DFT results

At the HSE06 level, OsAg2KCl8 (space group P-1) shows a calculated band gap of 0.56 eV.